[RPBE] monoclinic AgBi6S9 (C2/m), (203) facet (remark: relaxed again to a volume 11% larger than its try's): E_ads(O) from RPBE = 0.37 eV, RPBE adsorption energy of CO = -0.05 eV, RPBE adsorption energy difference ΔE_O − ΔE_CO = 0.41 eV
[r2SCAN+rVV10] rhombohedral CuGaTe2 (copper gallium ditelluride) (R3m): mean force-constant self-term for Cu = 79 N/m, mean force-constant self-term for Ga = 111 N/m, mean force-constant self-term for Te = 125 N/m
[DFT (r2SCAN)] D019 Fe3Ga: interband contribution to ε_2 at 3 eV = 14, interband contribution to ε_2 at 5 eV = 6.5
[r2SCAN+rVV10] rhombohedral CdInAsS (R3m): minimum In–S interatomic distance = 2.53 Å, minimum Cd–S interatomic distance = 2.59 Å, minimum In–As interatomic distance = 2.59 Å
[DFT (r2SCAN)] CaLaAgF6 (P3): average electron effective mass = 0.75 mₑ
[DFT (r2SCAN)] monoclinic Pt3CuB (C2/m): energy width ΔE of the hyperbolic window = 0.00 eV, mean interband ε″ (800–2500 nm) = 42
[r2SCAN+rVV10] Fm-3m ZrB12(111) on I4/mcm V5Si3(101): shortest nearest-neighbor distance across the interface = 1.99 Å
[DFT (r2SCAN)] rhombohedral Na4U3RuN8 (R-3m): electron effective mass for density of states calculations = 2.1 mₑ, effective density of states in the conduction band at 300 K = 7.7e+19 cm^-3, spacing of the two lowest CBs = 0.27 eV, hole effective mass = 1.4 mₑ, valence band DOS mass = 1.2 mₑ, effective DOS N_v (T = 300 K) = 3.5e+19 cm^-3
[r2SCAN+rVV10 with HSE06 band edges] cubic HfN(100) on top of hexagonal BN(0001) (remark: this method failed a lab check: a barrier's change between two metals on one substrate): electron Schottky barrier = 0.73 eV, hole Schottky barrier = 4.78 eV
[DFT (r2SCAN)] GeSi7 (P-43m) (remark: signs depend on the cell's orientation): d14 = 0.1 pC/N
[DFT (r2SCAN)] Sr2Rh4InGa3 (P-4m2): interband contribution to ε_2 at 0.5 eV = 93, interband contribution to ε_2 at 0.75 eV = 46, interband contribution to ε_2 at 1 eV = 42, interband contribution to ε_2 at 1.25 eV = 31, interband contribution to ε_2 at 1.5 eV = 25, interband contribution to ε_2 at 2 eV = 16
[r2SCAN shifted to the HSE06 gap] rhombohedral Rb6TeO6 (R-3): direct absorption edge (α = 1 μm⁻¹) = 3.47 eV, calculated absorption onset relative to the band gap = 0.66 eV, direct absorption edge (α = 10 μm⁻¹) = 3.93 eV, α_dir(589 nm) = 0.00 per μm, theoretical maximum power conversion efficiency of a 0.5 μm thick solar cell from direct absorption = 1.5 %
[r2SCAN+U] rhombohedral In2CrVO6 (R3): pressure coefficient of the highest-frequency mode = 5.4 cm-1/GPa, mode gamma of the highest-energy phonon = 1.59, min. Grüneisen γ (modes ≥ 50 cm-1) = 0.29, incompressibility = 191 GPa
[r2SCAN+U] rhombohedral CsCrF6 (R-3m): formation energy relative to the convex hull = 0.0 meV/atom, volumetric mass density = 3.54 g/cm3
[DFT (r2SCAN)] tetragonal Sc3PdAg2 (P4/mmm), neutral missing Sc atom (VSc) (14-fold site), supercell of 24 atoms: DOS within ~0.4 eV of E_F = 0.816 states/eV per atom
[DFT (r2SCAN)] orthorhombic Tl2CaO4 (Cmcm): formation energy relative to the convex hull = 0.0 meV/atom, cohesive energy per atom = 4.01 eV/atom, volumetric mass density = 8.78 g/cm3, heat of formation with spin-orbit effects included = -1.467 eV/atom